DFT results

[r2SCAN+U] TiLiSi2O6 pyroxene: unit cell volume = 428.4 Å³, number of formula units Z = 4
[r²SCAN] PbAgSm (No. 186): unit cell volume (Z = 2) = 160.6 Å³
[PET-OMat-S (machine-learned potential)] Al3Cu2Y (No. 191): unit cell volume (6 atoms) = 100.6 Å³
[MACE-MPA-0 (machine-learned potential)] Cd2OSe (No. 122): unit cell volume = 356.0 Å³, number of formula units Z = 4
[r²SCAN] Ga3TaZr4 (No. 140): unit cell volume (32 atoms) = 617.6 Å³
[r2SCAN+rVV10] Al2GeSe4 (C2): unit cell volume (14 atoms) = 358.7 Å³, volume per atom = 25.62 Å³
[r2SCAN+rVV10] GaCuCs2I6 (No. 6): unit cell volume (Z = 1) = 422.1 Å³
[r²SCAN] Ga4Au4Ba (No. 125): unit cell volume (18 atoms) = 388.8 Å³
[r²SCAN] V8Lu12C19 (No. 166): unit cell volume (hexagonal axes) = 1443 Å³, number of atoms in the cell = 117
[r²SCAN] BiAgCaTe3 (No. 156): unit cell volume = 188.8 Å³, number of atoms in the cell = 6
[GGA-PBEsol] BiNa6SbO8 (No. 3): unit cell volume = 203.7 Å³, number of formula units Z = 1
[PET-OMat-S+D3(BJ) (machine-learned potential)] HgSe (No. 5): unit cell volume = 310.8 Å³, number of atoms in the cell = 12
[GFN1-xTB (tight binding)] PbSi4C5 (R3m): unit cell volume (hexagonal axes, Z = 3) = 369.7 Å³
[GGA-PBEsol] Hf6RhPb2 (P-62m): unit cell volume = 189.6 Å³, number of formula units Z = 1
[HSE06] α-WO3 (No. 129): unit cell volume = 111.0 Å³, number of formula units Z = 2
[r²SCAN] TcCs2F7 (No. 129): unit cell volume = 444.2 Å³, number of formula units Z = 2